Ag4Zn2SnSiO8 (space group P1) / SevenNet-0 (machine-learned potential) / cell volume V (16 atoms) 232.6 Å³
Bi2ZnZrO6 (space group #146) / DFT-r2SCAN / unit-cell volume (hexagonal axes, Z = 3) 414.3 Å³ / volume per atom 13.81 Å³
KCaReH9 (space group #62) / DFT-r2SCAN / volume of the unit cell (48 atoms) 471.8 Å³ / volume per atom 9.830 Å³
NaLiTa2O6 (space group R3) / MACE-MPA-0 (machine-learned potential) / unit cell volume (hexagonal axes) 351.5 Å³ / number of atoms in the cell 30 / volume per atom 11.72 Å³
BaRuTeO6 (space group #149) / DFT-r2SCAN / unit cell volume (9 atoms) 138.7 Å³
MgGa2SnN4 (space group Pc) / DFT-HSE06 / volume of the conventional unit cell 200.3 Å³ / number of atoms in the cell 16
Mn5BeTe6 (space group #8) / DFT-PBEsol (remark: not the ground state) / volume of the unit cell 692.5 Å³ / number of formula units Z 2
AgLiCdSiS4 (space group #82) / MACE-MPA-0 (machine-learned potential) / unit cell volume 352.1 Å³ / number of atoms in the cell 16
Ag2AuSn (space group #156) / RPBE / unit-cell volume 83.82 Å³ / number of formula units Z 1
Tl4Cr8O25 (space group P1) / r2SCAN+U / volume of the conventional unit cell 585.7 Å³ / number of atoms in the cell 37
Pt4GeSi3 (space group #160) / MACE-MPA-0 (machine-learned potential) / conventional cell volume (hexagonal axes, 24 atoms) 368.2 Å³
MgRuNi2C (space group #123) / DFT-r2SCAN / conventional cell volume 57.63 Å³ / number of formula units Z 1
chromium oxyhydroxide (space group #31) / DFT-r2SCAN / conventional cell volume (Z = 2) 62.32 Å³ / volume per atom 7.790 Å³
Ga2Sb2SeSTe4 (space group #10) / HSE06+D3(BJ) / cell volume V 257.3 Å³ / number of atoms in the cell 10
LiNb3SbBr3Cl4 (space group #156) / r2SCAN+rVV10 / unit cell volume 292.8 Å³ / number of formula units Z 1
TlIn4I5 (space group #166) / PET-OMat-S (machine-learned potential) / conventional cell volume (hexagonal axes, Z = 3) 1321 Å³ / volume per atom 44.02 Å³
AlCoRhNi (space group #47) / DFT-HSE06 (remark: doubtful) / volume of the unit cell (Z = 1) 50.76 Å³
Ti5Ge (space group #65) / DFT-r2SCAN / cell volume (Z = 2) 197.3 Å³
Ga4AlSb5 (space group #82) / DFT (LDA) / volume of the unit cell (20 atoms) 560.1 Å³
Hf3Ti3Ir2 (space group #155) / MACE-MPA-0 (machine-learned potential) (remark: doubtful: it relaxed to a cell whose proportions differ from the given one's by over 8%) / unit cell volume (hexagonal axes, 24 atoms) 423.6 Å³
MgTe (space group F-43m) / DFT-r2SCAN / volume of the conventional unit cell 270.0 Å³ / number of formula units Z 4 / volume per atom 33.74 Å³
Cs3AuC4N4 (space group R3c) / DFT-r2SCAN / cell volume (hexagonal axes, Z = 6) 1827 Å³ / volume per atom 25.37 Å³
face-centered cubic titanium / EAM (force field) / volume of the unit cell (4 atoms) 71.69 Å³
Mn2SiB2 (space group P63/mmc) / DFT-r2SCAN / unit-cell volume 96.20 Å³ / number of atoms in the cell 10
Ti6CoCu (space group #139) / r2SCAN+rVV10 / cell volume V (Z = 2) 241.8 Å³
selenium (space group #221) / PET-OMat-S (machine-learned potential) / cell volume 22.78 Å³ / number of atoms in the cell 1
Er4V4Al7 (space group #139) / DFT-PBE / cell volume (60 atoms) 1177 Å³
bismuth triazide (space group #2) / r2SCAN+D4 / unit-cell volume 273.8 Å³ / number of atoms in the cell 20
CuHg2GaTe4 (space group #121) / DFT-PBEsol / volume of the conventional unit cell 487.7 Å³ / number of atoms in the cell 16 / volume per atom 30.48 Å³
Ga2Al3N4As (space group #44) / DFT-r2SCAN / unit-cell volume (20 atoms) 254.8 Å³ / volume per atom 12.74 Å³
sodium lanthanum titanate (space group #123) / DFT-PBEsol / cell volume 115.6 Å³ / number of atoms in the cell 10 / volume per atom 11.56 Å³
Zr2MnIr (space group #123) / DFT-r2SCAN / volume of the unit cell 71.48 Å³ / number of atoms in the cell 4